Computed values

BaCa2O5Pt (space group #71) by DFT-r2SCAN => mean Bader basin volume (Ba) 23.4 Å³, mean Bader basin volume (Ca) 11.8 Å³, mean Bader basin volume (Pt) 11.7 Å³, mean Bader basin volume (O) 13.6 Å³
Cl6Tl3U (space group #14) by r²SCAN+U => mean Bader basin volume (Tl) 33.1 Å³, mean Bader basin volume (U) 21.7 Å³, mean Bader basin volume (Cl) 34.6 Å³
CrF6Sn2 (space group #15) by r²SCAN+U+rVV10 => mean Bader basin volume (Cr) 10.4 Å³, mean Bader basin volume (Sn) 20.4 Å³, mean Bader basin volume (F) 13.4 Å³
Cr2(PO4)Br (space group P21/c) by r²SCAN+U => mean Bader basin volume (Cr) 12.5 Å³, mean Bader basin volume (P) 2.7 Å³, mean Bader basin volume (O) 13.8 Å³, mean Bader basin volume (Br) 33.2 Å³
Al2Ba2Sn5 (space group #123) by DFT-r2SCAN => mean Bader basin volume (Ba) 27.1 Å³, mean Bader basin volume (Al) 20.5 Å³, mean Bader basin volume (Sn) 33.0 Å³
Au3CuPd2 (space group #65) by DFT-r2SCAN => mean Bader basin volume (Pd) 15.1 Å³, mean Bader basin volume (Cu) 11.1 Å³, mean Bader basin volume (Au) 17.5 Å³
AuSc5Se4 (space group #87) by DFT-r2SCAN => mean Bader basin volume (Au) 33.4 Å³, mean Bader basin volume (Sc) 11.4 Å³, mean Bader basin volume (Se) 29.3 Å³
Sc2AgC (space group R-3m) by DFT-r2SCAN => mean Bader basin volume (Sc) 11.0 Å³, mean Bader basin volume (Ag) 29.0 Å³, mean Bader basin volume (C) 17.8 Å³